DFT results

Compound & Space group & System & Theory & Remark & Result \\
\hline
TiTaN2 & P-3m1 & - & PET-OMAD-S (machine-learned potential) & - & isotropic shear modulus μ (Hill approximation) 165.7 GPa; polycrystalline Young's modulus (Hill) 416.5 GPa; stiffness matrix element C11 468.6 GPa; stiffness matrix element C12 145.6 GPa; stiffness matrix element C13 188.6 GPa; stiffness matrix element C33 617.6 GPa \\
tetragonal scheelite BiVO4 & - & F replacing O (F_O), growth conditions most conducive to defect formation & r2SCAN with HSE06 band edges & further charges may be stable & E_form at the VBM (q = +1) -1.80 eV; E_form at the VBM (q = 0) 0.39 eV \\
PrFeSi2 & Cmcm & - & r2SCAN meta-GGA & With all its spins parallel, the crystal lies 9.0 meV per spin above this order in r2SCAN, which is far less than in the model. So its spins don't follow the model, and none of these values can be relied on & average spin moment per Fe atom including induced moments 2.09 μB \\
KSbF4 & Pmmn & - & r2SCAN meta-GGA & - & shear modulus of elasticity 12.7 GPa; Young's modulus 31.5 GPa; Poisson's ratio (μ) 0.24; volumetric mass density 3.71 g/cc; bulk modulus B 20.0 GPa; A_U 1.1 \\
ScZrCo2Al & Imm2 & - & r2SCAN meta-GGA & - & bulk modulus 128 GPa \\
WMo2Te2Se4 & P3m1 & - & r2SCAN+rVV10 & - & volumetric mass density 7.63 g/cc \\
Sr7Al13 & P-3m1 & - & r2SCAN meta-GGA & - & Re ε_r at 633 nm wavelength -1.3; imaginary permittivity ε″ at 633 nm 18 \\
LaIr2Si & I4_1/amd & - & r2SCAN meta-GGA & - & elastic constant C11 258 GPa; elastic constant C12 113 GPa; elastic constant C13 130 GPa; elastic constant C33 272 GPa; elastic constant C44 60.6 GPa; elastic constant C66 93.0 GPa \\
CsRbNaAlH6 & F-43m & +1% isotropic strain within the (001) plane & DFT (PBEsol) & - & lowest zone-centre optic mode frequency (negative when imaginary) 82.94 cm^-1; ε_∞ (isotropic average) 3.696; mean long-wavelength refractive index 1.923; birefringence (n_e − n_o) -0.006 \\
LaSc2Au4Zn & R-3m & - & r2SCAN meta-GGA & - & absorption cross section per unit volume of a small sphere in water from 400 to 700 nm 26 μm²/μm³; absorption cross section per unit volume of a small sphere in water from 700 to 1350 nm 4.5 μm²/μm³ \\
Ba4MgSe5 & R-3m & - & DFT (PBEsol) & - & stiffness matrix element C13 32.99 GPa; stiffness matrix element C33 66.62 GPa; stiffness matrix element C44 31.12 GPa; Hill-averaged Poisson ratio 0.299; speed of sound (longitudinal, polycrystalline) 3.722 km s⁻¹; v_t (polycrystal) 1.993 km s⁻¹ \\
Ga2GeSe & P-4m2 & (101)-oriented surface & r2SCAN+rVV10 & may be polar & γ_surf 0.92 J m-2 \\